We ran r²SCAN+rVV10 with HSE06 band edges on an O atom occupying a Br lattice site in At<sub>5</sub>Br<sub>3</sub>K<sub>8</sub> in R-3m, rhombohedral (at the chemical potential limit most favorable to the defect) and found that its ΔH<sub>f</sub> (E<sub>F</sub> = E<sub>VBM</sub> + E<sub>g</sub>/2) is 1.42 eV.

We ran r²SCAN on an Y atom occupying a Hf lattice site adjacent to a Ti atom occupying a Hf lattice site in HZO (HfZrO<sub>4</sub>) in Pc, monoclinic (compositionally ordered alloy) (remark: the host may rearrange around Ti_Hf–Y_Hf(+1)) and found that its (+/0) defect level above the top of the valence band is -0.07 eV.

When GeSiTeSe glass (atomic ratio Ge:Si:Te:Se = 20:30:19:31) is calculated with r²SCAN+rVV10 (remark: a learned potential made the glass; this method failed its lab check; its conductivities tend to be low), the harmonic Allen-Feldman heat conductivity at 300 K is 0.159 W/(m·K) and the 300 K thermal diffusivity is 0.122 mm²/s.

When Se on P's site in zinc-blende InP in F-43m is calculated with HSE (remark: shallow levels aren't counted), the only thermodynamically stable charge state is 1 e.

When MgOSc<sub>2</sub>Y in P4/mmm, tetragonal is calculated with r²SCAN, the average Bader volume of Y is 21.2 Å3, the average Bader volume of Sc is 21.9 Å3, the average Bader volume of Mg is 19.5 Å3 and the average Bader volume of O is 13.2 Å3.

When AgBr<sub>4</sub>CsK<sub>2</sub> in Cmcm, orthorhombic is calculated with r²SCAN+rVV10, the magnitude of the K quadrupole coupling constant is 0.876 MHz, the highest NQR transition frequency for K is 0.441 MHz, the EFG V<sub>zz</sub> (Ag) is -0.52 ×10²¹ V/m² and the η<sub>Q</sub>(Ag) is 0.57.

When the (110) surface of Ca2Pd2Sb in C2/c (ending in half a plane of Ca over Pd) is calculated with r²SCAN, the vertical relaxation of surface calcium (negative towards the centre of the slab) is -0.25 Å.

When a neutral S-site vacancy (site 2 of 5) in Hf<sub>2</sub>S<sub>5</sub>Te<sub>3</sub>Zr<sub>2</sub> in P1, triclinic (supercell of 24 atoms) is calculated with vdW-DF3-opt2, the density of electronic states g(E) within roughly 0.4 eV on either side of the Fermi level is 0.438 states/eV per atom.